According to DFT-r2SCAN, filled skutterudite InCo4Sb12 (remark: metallic, and in good metals electrons carry most of the heat) has a ratio of bulk to shear moduli (K/G) of 1.56, a longitudinal elastic wave velocity (v_l) of 4.61 km s⁻¹, a transverse acoustic velocity of 2.71 km s⁻¹, a mean sound speed of 3.00 km s⁻¹, a Debye temperature of 317 K and an amorphous limit of the lattice thermal conductivity of 0.70 W m⁻¹ K⁻¹.
According to DFT-PBEsol, Ir (uniaxially strained by +1.6% along [110]) has an electron-phonon resistivity at 300 K of 4.5 μΩ cm. Measurements on unstrained Ir (Fm-3m) find a resistivity of 5.3 μΩ cm (293 K).
According to r2SCAN+rVV10, Y2NICl2 [C2/m] has a volume of 27.3 Å^3/atom.
At the DFT-r2SCAN level, Er3O2F5 [Pnma] (remark: 4f levels left out) shows an E above hull of 0.0 meV/atom and a mass density of 8.40 g/cm3.
According to r2SCAN+rVV10 shifted to the HSE06 gap, C26H24N6O8 [P-1] has a zero-frequency electronic refractive index of 1.83, an electronic contribution to the dielectric constant of 3.34, an index of refraction at 589 nm of 1.89, a zero-frequency electronic birefringence Δn(0) of 0.251, a double refraction for 589 nm light of 0.281 and a V_d of 18.
At the r2SCAN+U level, Fe2O(SO4)2 [C2/m] shows a mass density of 3.42 g/cm3 and a ΔE vs. competing phases of 5 meV/atom.
According to r2SCAN with HSE06 band edges, magnesium at the copper position in CdCu2GeSe2S2 [C2] (growth conditions giving the lowest defect formation energy) has a formation energy at the VBM for charge state +1 of -0.03 eV and a formation energy at the VBM for charge state 0 of 1.16 eV.
At the DFT-r2SCAN level, PbTe [P63/mmc] (under uniaxial strain of +2% in the [0001] direction, other dimensions fixed) shows an optical absorption threshold at 10 per micron of 1.761 eV, a reflectance at 589 nm of 59.26 %, an index of refraction at 589 nm of 6.168, an extinction coefficient k at 589 nm of 3.029, an index of refraction at 193 nm of 0.570 and an extinction coefficient k at 193 nm of 1.909. When unstrained PbTe (rock salt, Fm-3m) is measured, the refractive index is 5.7 (300 K).
At the r2SCAN+U level, Fr2NaFeF6 [Fm-3m] shows a net spin moment of 0.00 Bohr magnetons per atom.
At the DFT-r2SCAN level, Mo8WTa3 [Immm] shows an elastic modulus c44 of 98.1 GPa, an elastic modulus c55 of 99.5 GPa and an elastic modulus c66 of 150 GPa.
At the r2SCAN+rVV10 level, KNaSe [Pnma] shows a 1D u_rms(K) at 298 K of 0.146 angstrom, a 1D u_rms(Na) at 298 K of 0.140 angstrom and a 1D u_rms(Se) at 298 K of 0.121 angstrom.
At the DFT-r2SCAN level, MnSrSeO6 [P312] (remark: without LO-TO splitting) shows a highest optical phonon frequency at Γ of 718 cm^-1.